{"formula": "BiNi2AlO6", "sg": "P4/nmm", "xc": "r2SCAN+U+rVV10", "density ρ [g/cm^3]": 7.01, "signed distance to the hull of all other phases (positive above) [meV per atom]": 222, "N(E_F) [per eV per atom]": 0.28}
{"formula": "orthorhombic Mg3ZnGa2", "sg": "Cmmm", "xc": "r²SCAN", "nearest-neighbour Mg–Ga distance [Å]": 2.91, "nearest-neighbour Mg–Zn distance [Å]": 2.92}
{"formula": "tetragonal V4CrMn3", "sg": "P4/mmm", "xc": "r²SCAN", "atomic volume [A^3/atom]": 12.9}
{"formula": "tetragonal Sr10Si6F", "sg": "I-42m", "xc": "r²SCAN", "μ_0M_s [T]": 0.017, "spin polarisation P(E_F) [%]": -44}